Computed values

- AgPd2Sr2 (Immm, #71): r2SCAN conventional cell volume (Z = 2) 244.1 Å³
- Cs2Fe3CoF10 (P-1): PBE+U conventional cell volume 275.0 Å³, number of formula units Z 1
- RuIn6Si2O8 (Fm-3m, #225): r2SCANh conventional cell volume 997.6 Å³, number of atoms in the cell 68
- PN2F5 (Immm): HSE06+D3 (remark: doubtful: two programs disagree under rev-vdW-DF2) conventional cell volume (16 atoms) 238.5 Å³
- Th7Ni2O12 (P-3m1, #164): r2SCAN conventional cell volume (42 atoms) 638.4 Å³
- Mo9Ti2Hf (Immm, #71): HSE06 conventional cell volume 379.7 Å³, number of formula units Z 2, volume per atom 15.82 Å³
- NbZr2CN2 (Imm2, #44): LAK conventional cell volume (Z = 2) 146.6 Å³
- Y2ZnTe (Cmcm): r2SCAN conventional cell volume (16 atoms) 425.8 Å³
- Zr2AlNaO6 (Pmm2, #25): SevenNet-l3i5+D3(BJ) (machine-learned potential) conventional cell volume (Z = 1) 133.3 Å³
- InGa4AlSb6 (P3m1): PBE conventional cell volume (Z = 1) 373.9 Å³, volume per atom 31.16 Å³
- SnTe2 (P6_3mc, #186): LDA (remark: doubtful: it relaxed to a cell whose proportions differ from the given one's by over 8%) conventional cell volume (Z = 2) 176.2 Å³
- W2Si (P-31m): r2SCAN conventional cell volume 159.3 Å³, number of formula units Z 3, volume per atom 17.70 Å³